When Sc2LiGa3 in P3m1 is calculated with PET-MAD-S 1.6 (machine-learned potential), the energy of formation is -0.56 eV/atom.

We ran DFT-r2SCAN on Y5Rh2Cu in I4/mcm and found that its energy of formation is -0.52 eV/atom.

When ZrRhCo4 in #216 is calculated with DFT (LDA) (remark: doubtful: it includes the strain energy of another functional's geometry), the energy of formation is -0.24 eV/atom.

When Al2S3 in #109 is calculated with WC (remark: doubtful: it includes the strain energy of another functional's geometry), the energy of formation is -1.06 eV/atom. When Al2S3 (P61) is measured, the formation enthalpy is -1.5 eV/atom (298 K, combustion microbomb calorimetry).

We ran DFT-r2SCAN on AgGa5Se8 in #111 and found that its energy of formation is -0.65 eV/atom.

When AuCrSnS3 in #63 is calculated with DFT-r2SCAN, the energy of formation is -0.59 eV/atom.

We ran DFT-r2SCAN on LaCu6Si2 in #123 and found that its energy of formation is -0.29 eV/atom.

We ran PET-MAD-S 1.6+D3(BJ) (machine-learned potential) on Cu2TiF6 in #162 and found that its energy of formation is -2.53 eV/atom.

When CsKPdH2 in #160 is calculated with DFT-HSE06, the energy of formation is -0.32 eV/atom.

When ZrNbSiGe in #47 is calculated with MACE-MPA-0 (machine-learned potential), the energy of formation is -0.40 eV/atom.

When Y2FeMoO6 in #146 is calculated with r2SCAN+U, the energy of formation is -2.87 eV/atom.

When Pd2Zn6Al in #12 is calculated with DFT-r2SCAN, the energy of formation is -0.28 eV/atom.

We ran DFT-r2SCAN on Li2MgZrO4 in #119 and found that its energy of formation is -2.95 eV/atom.

When NaCuCo2Cl6 in #15 is calculated with r2SCAN+U+rVV10, the energy of formation is -1.10 eV/atom.

We ran DFT-r2SCAN on Rb5YbO4 in #59 and found that its energy of formation is -1.71 eV/atom.

When Hf3C in #182 is calculated with DFT-HSE06 (remark: doubtful: it includes the strain energy of another functional's geometry), the energy of formation is -0.49 eV/atom.

We ran PET-OMAD-S+D3(BJ) (machine-learned potential) on Bi2InSbSTe5 in #6 and found that its energy of formation is -0.24 eV/atom.

When CO2 in #60 is calculated with rVV10, the energy of formation is -1.43 eV/atom.

When Hf2OsZn in #225 is calculated with DFT-PBEsol, the energy of formation is -0.37 eV/atom.

We ran DFT (LDA) on PtSnTe3S in #156 (remark: doubtful: it includes the strain energy of another functional's geometry) and found that its energy of formation is -0.30 eV/atom.

When cotunnite HfO2 in #62 is calculated with r2SCAN+rVV10, the energy of formation is -3.77 eV/atom. Measurements on HfO2 (phase not stated) find a formation enthalpy of -271 kcal/mol, or -3.92 eV/atom (298 K).

We ran DFT-PBE on CdCl2-type NiCl2 in #166 and found that its energy of formation is -0.67 eV/atom. As measured, NiCl2 (R-3m) has a formation enthalpy of -305.33 kJ/mol (298.15 K).

We ran r2SCAN+U on LiCoBr2F in #12 and found that its energy of formation is -1.67 eV/atom.

We ran DFT-r2SCAN on α-Sn in #227 and found that its energy of formation is 0.00 eV/atom. When it is measured, the formation enthalpy is -2 kJ/mol (gray, 298.15 K).